Calculated properties

Q: What does r2SCAN+rVV10 give for Zr–Hf–Ba–O–N glass (21.3 at.% Zr, 15 at.% Hf, 3.2 at.% Ba, 30.3 at.% O and 30.3 at.% N) (remark: a learned potential made the glass)?
A: The electronic dielectric constant is 6.09 and the static dielectric constant is 26.8.

Task: estimate the r2SCAN meta-GGA result for a neutral Ge-on-Cu antisite (GeCu) (12-fold site) in Ti3Cu4Ge2 [P31m] (relative to the pure elements, supercell of 27 atoms).
Answer: formation energy 0.3 eV

Task: estimate the r2SCAN meta-GGA result for Ru2Si on AlN(000-1).
Answer: interface energy 2.29 J/m²

Task: estimate the r2SCAN+SOC result for Mg2C3 [C2/m].
Answer: undoped Seebeck coefficient with scattering by density of states (900 K) -902 μV/K

Task: estimate the r2SCAN+rVV10 result for a neutral vacant Te site (VTe) in BaAg2Te2 [Pnma] (4c site (0.31, 0.25, 0.52), under Te-rich conditions).
Answer: formation energy 2.0 eV

Q: What does HSE06+SOC give for Al0.1875Ga0.8125As/In0.4375Ga0.5625As0.5P0.5, pseudomorphic on GaAs(001)?
A: The electron barrier from the first layer into the second is -0.206 eV, the hole barrier from the first layer into the second is 0.024 eV, the theoretical first layer's gap is 1.534 eV and the theoretical second layer's gap is 1.352 eV.

Task: estimate the r2SCAN shifted to the HSE06 gap result for KSbB2O6 [Cc].
Answer: refractive index at 589 nm (at 13° from c) 1.63, refractive index at 589 nm (along b) 1.70 and refractive index at 589 nm (at 48° from a) 1.72

Q: What does r2SCAN+rVV10 give for lithium chlorite (LiClO2) [P4_2/ncm]?
A: The formation energy is -0.8 eV/atom.

Q: What does r2SCAN+SOC give for CaCeAg2Br8 [P2/m]?
A: The valence spin splitting is 0.00 meV, the valence spin splitting coefficient α is 0.00 eV Å, the conduction spin splitting is 0.00 meV and the conduction spin splitting coefficient α is 0.00 eV Å.

Q: What does r2SCAN meta-GGA give for Ag12GaAl6 [R-3]?
A: The interband ε2 (3 eV) is 9.1 and the interband ε2 (5 eV) is 4.1.

Q: What does r2SCAN meta-GGA give for ScHfPdPt [F-43m]?
A: The formation energy is -1.0 eV/atom.

Task: estimate the r2SCAN meta-GGA result for PdRuF6 [R-3] (-1% (0001) biaxial strain).
Answer: lattice constant a 4.980 Å, lattice constant c 14.31 Å, density 5.208 g/cm³, mean distance to the nearest neighbour 1.953 Å, shortest distance from Pd to its first shell of neighbours 2.155 Å and longest distance from Pd to its first shell of neighbours 2.155 Å

Task: estimate the r2SCAN+rVV10 result for the interface between Co(0001) and ε-TaN-type TaN(10−11) (remark: this method failed its lab check).
Answer: work of separation 3.55 J/m², work of adhesion (at most twice the metal's surface energy) 3.55 J/m² and contact angle 67 degrees

Q: What does PET-OMat-S (machine-learned potential) give for a neutral Ti-on-Mo antisite (TiMo) (next to 5 S and 1 Se) in TiMoS2Se2 [Pm] (relative to the pure elements, supercell of 24 atoms) (remark: doubtful: it includes the strain energy of another functional's geometry)?
A: The formation energy is -0.7 eV.

Task: estimate the r2SCAN meta-GGA result for KScO2 [R-3m].
Answer: static dielectric constant 16

Task: estimate the r2SCAN meta-GGA result for ScCu4Zn2 [I4/mmm].
Answer: interband ε2 (0.5 eV) 97, interband ε2 (0.75 eV) 44, interband ε2 (1 eV) 37, interband ε2 (1.25 eV) 28, interband ε2 (1.5 eV) 19 and interband ε2 (2 eV) 13

Task: estimate the r2SCAN meta-GGA result for Li6Sn4O11 [P-1].
Answer: nearest neighbours (Li–O) 1.95 Å and nearest neighbours (Sn–O) 2.03 Å

Q: What does r2SCAN+rVV10 with HSE06 band edges give for cubic NiAl(110)/trigonal Si3N4(10-10) (remark: this method failed a lab check: a barrier's change between two metals on one substrate)?
A: The electron barrier is 3.44 eV and the hole barrier is 2.70 eV.

Q: What does G0W0 with spin-orbit coupling give for β-K2SO4-type barium orthosilicate?
A: The theoretical band gap is 7.5 eV.

Task: estimate the r2SCAN-L result for Ge2PtSe2S4 [Cm].
Answer: mean electron effective mass 0.49 m_e

Task: estimate the r2SCAN+rVV10 result for Cs2K2OCl2 [I4/mmm].
Answer: field gradient Vzz (Cl) -0.89 ×10²¹ V/m², field gradient's asymmetry (Cl) 0.00, quadrupole coupling size (Cl) 1.77 MHz and highest NQR line (Cl) 0.883 MHz

Q: What does r2SCAN shifted to the HSE06 gap give for CeOS [P4/nmm]?
A: The refractive index at long wavelengths is 3.70, the electronic permittivity is 13.7, the refractive index at 589 nm is 3.70, the birefringence at long wavelengths is 0.311, the birefringence at 589 nm is 0.065 and the onset of direct absorption at 1 per μm is 1.05 eV.

Task: estimate the r2SCAN, from the optical spectrum result for ScCuGe [P-62m].
Answer: plasma energy of the free electrons 1.83 eV

Task: estimate the r2SCAN meta-GGA result for HfNbPt4 [C2/m].
Answer: states at the Fermi level 0.29 per eV per atom

Q: What does r2SCAN+rVV10 give for C14H12N2O5S [P2_1]?
A: The field gradient Vzz (S) is 5.92 ×10²¹ V/m², the field gradient's asymmetry (S) is 0.27, the quadrupole coupling size (S) is 9.94 MHz and the highest NQR line (S) is 5.03 MHz.

Task: estimate the r2SCAN meta-GGA result for LaYMg17 [R3m].
Answer: bulk modulus 41 GPa

Q: What does r2SCAN meta-GGA give for the (010) surface of Pd9Te4 [P21/c] (ending in Pd over Pd, Pd and Pd)?
A: The work function is 4.9 eV.

Q: What does PBEsol+D3(BJ) give for ordered ZnS0.5Se0.25Te0.25 [Amm2]?
A: The volume is 21 Å³/atom.

Q: What does r2SCAN meta-GGA give for MgCu2-type YNi2?
A: The density is 7.59 g/cm³, the energy above competing phases is 5 meV/atom, the cohesive energy is 4.84 eV/atom and the states at Fermi level is 0.39 per eV per atom.

Q: What does r2SCAN+rVV10 with HSE06 band edges give for cubic Pt(111)/tetragonal CaWO4(112), coincidence cell 2 (remark: this method failed a lab check: a barrier's change between two metals on one substrate)?
A: The electron barrier is 2.16 eV and the hole barrier is 3.42 eV.

Q: What does r2SCAN meta-GGA give for ordered LaCo2Ge0.5Si1.5 [P4mm]?
A: The field gradient Vzz (Ge) is 8.39 ×10²¹ V/m², the field gradient's asymmetry (Ge) is 0.12, the quadrupole coupling size (Ge) is 39.8 MHz and the highest NQR line (Ge) is 6.62 MHz.

Task: estimate the r2SCAN+U result for MnNpTiO6 [P-31c].
Answer: volume 12 Å³/atom